Calculations on Ga$_5$As$_4$Sb (#160) (at p = 3 GPa) with DFT (r2SCAN) yield a lowest optical phonon frequency at Γ (imaginary shown as negative) of 39.38 cm-1.
With hybrid DFT (HSE06), we obtain for C in place of Ge or Si at the interface of C49-TiSi2(010) on Si0.5Ge0.5(001) (1.62×10¹⁴ per cm²) (remark: another sort of site lies lower; a lone dopant may differ; an idealized interface; the same calculation in r2SCAN failed its lab check) a Schottky barrier height for electrons, φ$_{Bn}$ of 0.51 eV and a hole barrier height of 0.42 eV.
With r2SCAN+rVV10 with HSE06 band edges, we obtain for a magnesium-on-lithium substitution in NaLi$_2$CuBr$_4$ (#121) (host decomposition products as atomic reservoirs) a formation energy with the Fermi level at midgap of 1.95 eV.
With DFT (r2SCAN), we obtain for HfPtCu (Cmcm) a spectral reflectance R(λ) at 450 nm of 39 %, a spectral reflectance R(λ) at 550 nm of 46 %, a spectral reflectance R(λ) at 633 nm of 51 % and a spectral reflectance R(λ) at 650 nm of 53 %.
Calculations on KAgAu$_2$F$_8$ (#82) with r2SCAN shifted to the HSE06 gap yield a direct optical absorption onset E$_{onset}$ at 1 μm⁻¹ of 3.16 eV, a calculated absorption onset energy minus bandgap of 0.11 eV, a direct optical absorption onset E$_{onset}$ at 10 μm⁻¹ of 3.17 eV, a coefficient of direct absorption for 589 nm light of 0.00 per μm and an ideal PCE at 0.5 μm absorber thickness (direct transitions only) of 3.0 %.
Calculations on Mg$_2$PtAg (#47) with DFT (r2SCAN) yield an average volume of magnesium atoms by Bader partitioning of 5.6 Å³, an average volume of platinum atoms by Bader partitioning of 28.9 Å³ and an average volume of silver atoms by Bader partitioning of 27.0 Å³.
With DFT (r2SCAN), we obtain for Y$_6$Ag$_5$Ga (#65) an unscreened Drude ħω_p of 3.26 eV, a lowest principal unscreened plasma frequency of 3.15 eV, a lowest bulk plasmon energy of 11.52 eV, a −Re(ε)/Im(ε) at a wavelength of 633 nm of 0.27, a solar absorptance of an opaque sample of 43 % and a visible transmittance T$_{vis}$ at a film thickness of 10 nm of 44 %.
Calculations on RhCu$_2$Zn$_4$ (#139) (lattice fixed to that of RhPt$_2$Zn$_4$) with PBEsol+DMFT yield a largest screened d-shell local moment in the paramagnetic phase of 0.031 Bohr magnetons, a max. instantaneous d moment of 1.018 Bohr magnetons and a quasiparticle mass enhancement 1/Z of 1.032.
With r2SCAN+rVV10, we obtain for Cs2Ag2VTe4 (C222) a formation enthalpy of -0.69 eV per atom.
Calculations on Bi$_2$OS$_2$ (#129) (biaxial ε$_∥$ = +3%, (110) plane) with DFT (LDA) yield a lowest optical phonon frequency at Γ (imaginary shown as negative) of 22.08 cm-1.
Calculations on AcTa$_2$O$_6$ (#123) with r2SCAN+rVV10, from the Fermi surface yield a ⟨ħω_p⟩ of 3.63 eV.
Calculations on E-phase Mg$_3$Cr$_2$Al$_{18}$ with DFT (r2SCAN) yield a bulk modulus B of 88 GPa.
Calculations on CsPHS$_3$ (#8) with r2SCAN+rVV10 yield a hydrogen electric field gradient (V$_{zz}$) of 1.09 ×10²¹ V/m², a η$_Q$(H) of 0.17, an absolute value of the nuclear quadrupole coupling constant of hydrogen of 0.075 MHz and a highest H NQR frequency of 0.060 MHz.
With r2SCAN with HSE06 band edges, we obtain for interstitial O in Na3SbO3 (I-43m) a number of unpaired electrons per defect of charge +2 of 0.00, a number of unpaired electrons per defect of charge 0 of 0.00, a number of unpaired electrons per defect of charge -1 of 1 and a number of unpaired electrons per defect of charge -2 of 0.00.
Calculations on Co$_2$Ni$_3$ (#71) (lattice fixed to that of Rh$_2$Ni$_3$) with DFT (r2SCAN) (remark: doubtful) yield a net magnetic moment μ of 1.22 μ_B/atom.
As measured, GaAs (F-43m) has a defect level above the valence band of 0.15 eV (for Cu, first acceptor level), a defect level above the valence band of 0.19 eV (for Cu, acceptor, one of five levels), a defect level above the valence band of 0.47 eV (for Cu, acceptor, second ionization level (E2)) and a defect level above the valence band of 0.15 eV (for Cu, double acceptor, first ionisation level). With hybrid DFT (HSE06), we obtain for Cu on Ga's site in zinc-blende GaAs (F-43m) an acceptor ionization energy (0/-1) of 0.18 eV, a (0/-1) thermodynamic transition level below the conduction band edge of 1.17 eV, a (-1/-2) thermodynamic transition level above the valence band edge of 0.49 eV and a (-1/-2) thermodynamic transition level below the conduction band edge of 0.86 eV.